| Formula | Space group | Functional | Result |
|---|---|---|---|
| CaAg4As2 | R-3m | r2SCAN meta-GGA | interband ε2 (0.5 eV) 8.8; interband ε2 (0.75 eV) 8.1; interband ε2 (1 eV) 5.6; interband ε2 (1.25 eV) 5.6; interband ε2 (1.5 eV) 7.5; interband ε2 (2 eV) 21 |
| Ti3CoZn2 | No. 123 | r2SCAN meta-GGA | interband ε2 (0.5 eV) 27; interband ε2 (0.75 eV) 30; interband ε2 (1 eV) 33; interband ε2 (1.25 eV) 29; interband ε2 (1.5 eV) 23; interband ε2 (2 eV) 20 |
| rock-salt cerium monotelluride | - | r2SCAN+rVV10 | interband ε2 (3 eV) 1.9; interband ε2 (5 eV) 8.8 |
| PdSn | No. 194 | r2SCAN meta-GGA | interband ε2 (3 eV) 8.8; interband ε2 (5 eV) 6.3 |
| Sc2HfCu | No. 123 | r2SCAN meta-GGA | interband ε2 (3 eV) 10; interband ε2 (5 eV) 7.8 |
| Ni2Pd2SnSi | No. 99 | r2SCAN meta-GGA | interband ε2 (3 eV) 14; interband ε2 (5 eV) 7.6 |
| Mg5Au3Sn | No. 193 | r2SCAN meta-GGA | interband ε2 (0.5 eV) 188; interband ε2 (0.75 eV) 103; interband ε2 (1 eV) 59; interband ε2 (1.25 eV) 38; interband ε2 (1.5 eV) 31; interband ε2 (2 eV) 14 |
| La4As3F | No. 65 | r2SCAN+rVV10 | interband ε2 (0.5 eV) 31; interband ε2 (0.75 eV) 11; interband ε2 (1 eV) 4.2; interband ε2 (1.25 eV) 2.2; interband ε2 (1.5 eV) 2.0; interband ε2 (2 eV) 4.0 |
| Sr7Au3 | No. 186 | r2SCAN meta-GGA | interband ε2 (3 eV) 2.3; interband ε2 (5 eV) 3.8 |
| Pd4AgZn15 | No. 123 | r2SCAN meta-GGA | interband ε2 (3 eV) 8.6; interband ε2 (5 eV) 6.2 |
| Y2IrPd3Ga4 | P-4m2 | r2SCAN meta-GGA | interband ε2 (0.5 eV) 90; interband ε2 (0.75 eV) 44; interband ε2 (1 eV) 30; interband ε2 (1.25 eV) 22; interband ε2 (1.5 eV) 18; interband ε2 (2 eV) 13 |
| NbMoB | Cmcm | r2SCAN meta-GGA | interband ε2 (3 eV) 22; interband ε2 (5 eV) 15 |
| YScAgAu | No. 99 | r2SCAN meta-GGA | interband ε2 (3 eV) 6.7; interband ε2 (5 eV) 5.6 |
| MgZn5 | No. 191 | r2SCAN meta-GGA | interband ε2 (3 eV) 15; interband ε2 (5 eV) 2.2 |
| TaBe12 | No. 139 | r2SCAN meta-GGA | interband ε2 (0.5 eV) 40; interband ε2 (0.75 eV) 23; interband ε2 (1 eV) 18; interband ε2 (1.25 eV) 22; interband ε2 (1.5 eV) 24; interband ε2 (2 eV) 20 |
| La4Bi2N2S | No. 12 | r2SCAN+rVV10 | interband ε2 (0.5 eV) 3.2; interband ε2 (0.75 eV) 3.3; interband ε2 (1 eV) 3.9; interband ε2 (1.25 eV) 3.1; interband ε2 (1.5 eV) 3.1; interband ε2 (2 eV) 4.2 |
| YMg9Cu2 | No. 141 | r2SCAN meta-GGA | interband ε2 (0.5 eV) 133; interband ε2 (0.75 eV) 75; interband ε2 (1 eV) 61; interband ε2 (1.25 eV) 47; interband ε2 (1.5 eV) 29; interband ε2 (2 eV) 17 |
| NiCu3 | No. 44 | r2SCAN meta-GGA | interband ε2 (3 eV) 9.9; interband ε2 (5 eV) 5.6 |
| YbNiSi2 | Cmcm | r2SCAN meta-GGA | interband ε2 (3 eV) 11; interband ε2 (5 eV) 8.7 |
| ScRuCu2 | No. 123 | r2SCAN meta-GGA | interband ε2 (3 eV) 18; interband ε2 (5 eV) 8.7 |
| YFe2P2 | I4/mmm | r2SCAN meta-GGA | interband ε2 (3 eV) 9.7; interband ε2 (5 eV) 11 |
| LaPt5 | No. 191 | r2SCAN meta-GGA | interband ε2 (0.5 eV) 46; interband ε2 (0.75 eV) 36; interband ε2 (1 eV) 46; interband ε2 (1.25 eV) 40; interband ε2 (1.5 eV) 32; interband ε2 (2 eV) 26 |
| Sc2CuSi3 | No. 69 | r2SCAN meta-GGA | interband ε2 (3 eV) 14; interband ε2 (5 eV) 9.0 |
| Ca2ScIr4Ge3 | P-4m2 | r2SCAN meta-GGA | interband ε2 (3 eV) 13; interband ε2 (5 eV) 7.5 |
| Hf2GaAl6 | C2/m | r2SCAN meta-GGA | interband ε2 (3 eV) 22; interband ε2 (5 eV) 8.8 |
| YbZnSn | No. 186 | r2SCAN meta-GGA | interband ε2 (0.5 eV) 31; interband ε2 (0.75 eV) 23; interband ε2 (1 eV) 22; interband ε2 (1.25 eV) 16; interband ε2 (1.5 eV) 16; interband ε2 (2 eV) 18 |
| ScHf2Pd4Si4 | Immm | r2SCAN meta-GGA | interband ε2 (3 eV) 15; interband ε2 (5 eV) 9.0 |
| RhPdAs | No. 216 | r2SCAN meta-GGA | interband ε2 (0.5 eV) 25; interband ε2 (0.75 eV) 21; interband ε2 (1 eV) 27; interband ε2 (1.25 eV) 23; interband ε2 (1.5 eV) 21; interband ε2 (2 eV) 13 |
| MgIr3Si7 | R-3c | r2SCAN meta-GGA | interband ε2 (0.5 eV) 27; interband ε2 (0.75 eV) 8.3; interband ε2 (1 eV) 6.2; interband ε2 (1.25 eV) 7.9; interband ε2 (1.5 eV) 13; interband ε2 (2 eV) 12 |
| ZnCrN2 | I-42d | r2SCAN meta-GGA | interband ε2 (3 eV) 4.0; interband ε2 (5 eV) 9.3 |
| La2SnSi2 | Cmmm | r2SCAN meta-GGA | interband ε2 (3 eV) 14; interband ε2 (5 eV) 8.1 |
| Sr2Pt3AgZn4 | No. 115 | r2SCAN meta-GGA | interband ε2 (0.5 eV) 66; interband ε2 (0.75 eV) 43; interband ε2 (1 eV) 38; interband ε2 (1.25 eV) 30; interband ε2 (1.5 eV) 24; interband ε2 (2 eV) 16 |